Simulation summary

At the r2SCAN+U level, CsCu3Co4Mn2O12 [C2/m, no. 12] (remark: the magnetic order is undecided) shows a largest site-resolved magnetic moment of 2.63 μ_B, a magnetisation μ0M of 0.26 T and an energy gain of the FM state over the most stable alternative spin configuration of 0.0 meV per magnetic atom.
At the G₀W₀@r2SCAN level, TaSi2 (tantalum disilicide) [Fddd, no. 70] shows a G0W0 quasiparticle lifetime of electrons 2 eV above the Fermi level of 14.4 fs, a G0W0 electron inelastic scattering length at 2 eV of 8.4 nm, a G0W0 electron inelastic scattering length at 5 eV of 1.7 nm, a hot-hole lifetime at 2 eV (G0W0) of 16.2 fs and a hot-hole inelastic mean free path λh at 2 eV from one-shot GW of 7.8 nm.
According to r2SCAN+U, MnRhIrO6 [P-31c] has a Mn 3d projected DOS at the Fermi level (states/eV per Mn atom) of 0.39, a Rh 4d projected DOS at the Fermi level (states/eV per Rh atom) of 0.74, an Ir 5d projected DOS at the Fermi level (states/eV per Ir atom) of 0.42 and an O 2p projected DOS at the Fermi level (states/eV per O atom) of 0.22.
According to r2SCAN+SOC, Ag6Al [I4/mmm, no. 139] has a density of states within about 0.2 eV of the Fermi energy of 0.252 states/eV per atom.
At the r2SCAN+SOC level, electrons in Ba2Ta2O7 [Cmcm] shows a maximum PF/τ at 300 K of 5.6 ×10¹⁰ W/(m K² s), a maximum PF/τ at 600 K of 16 ×10¹⁰ W/(m K² s) and a maximum PF/τ at 900 K of 26 ×10¹⁰ W/(m K² s).
According to r²SCAN, Y2GaAl3 [Pmm2, no. 25] has an unscreened free-carrier plasma energy ħω_p of 4.67 eV, a lowest of the three principal unscreened plasma energies of 4.06 eV, a lowest volume plasmon energy Ep of 14.56 eV, a fraction of incident sunlight absorbed by an opaque specimen of 44 %, a luminous transmittance of a 10 nm thick film of 19 % and a spectral extent of optical hyperbolicity of 0.00 eV.
According to PET-OMAD-S (machine-learned potential), GaAl2BP4 [Pm, no. 6] has an enthalpy of formation of -0.4 eV atom⁻¹.
At the r²SCAN level, a configurationally random alloy of BAs0.923N0.077 [F-43m, no. 216] shows an avg. NN spacing (B–As) of 2.07 angstrom and an avg. NN spacing (B–N) of 1.77 angstrom.